First-principles data

Compound  Theory  Result
cubic SrZrO$_{3}$(100)/hexagonal AgAlO$_{2}$(10$\bar{1}$0), lattice match 2  r2SCAN+rVV10 with HSE06 band edges  valence band step from AgAlO$_{2}$ to SrZrO$_{3}$ 0.260 eV; conduction band step from AgAlO$_{2}$ to SrZrO$_{3}$ 2.23 eV
cubic Mg$_{2}$Si(111)/cubic ScF$_{3}$(110)  r2SCAN+rVV10 with HSE06 band edges  valence band step from ScF$_{3}$ to Mg$_{2}$Si 6.51 eV; conduction band step from ScF$_{3}$ to Mg$_{2}$Si -1.75 eV